compound  space group  functional  formation energy [eV/atom]
Al4 Ca1 Ir1  Pmma  r²SCAN  -0.65